First-principles data

* Pt3Sn(111) on SrHfO3(001) (orthorhombic perovskite structure): r2SCAN+rVV10 interfacial distance 2.06 Å
* Ti(0001) in contact with CaF₂(110) (fluorite type): r2SCAN+rVV10 interfacial distance 2.21 Å
* Hf(0001) in contact with ThO₂(110) (fluorite type): r2SCAN+rVV10 interfacial distance 2.25 Å
* Cu(111) in contact with LaGaO₃(100) (orthorhombic perovskite type): r2SCAN+rVV10 interfacial distance 1.64 Å
* Os(0001) in contact with Ca-ended CaTiO₃(010) (orthorhombic perovskite type): r2SCAN+rVV10 interfacial distance 2.50 Å
* Ni(001) in contact with Y₂O₃(110) (bixbyite type): r2SCAN+rVV10 interfacial distance 1.92 Å
* Co(0001) in contact with Ga₂O₃(010) (β-gallia structure): r2SCAN+rVV10 interfacial distance 1.59 Å
* Au(111) in contact with LiTaO₃(101̄0) (lithium niobate type): r2SCAN+rVV10 interfacial distance 2.19 Å
* Ir(111) in contact with Bi₂O₃(1̄01) (bismite type): r2SCAN+rVV10 interfacial distance 2.03 Å
* CuAu(101) in contact with LaScO₃(001) (orthorhombic perovskite type): r2SCAN+rVV10 interfacial distance 1.94 Å
* Ru(0001) on CoSi(001) (FeSi structure): r2SCAN+rVV10 interfacial distance 1.91 Å
* TiN(001) in contact with LiTaO₃(112̄0) (lithium niobate type): r2SCAN+rVV10 interfacial distance 1.91 Å
* Ir(001) in contact with Li₂SiO₃(100) (lithium metasilicate type): r2SCAN+rVV10 interfacial distance 2.22 Å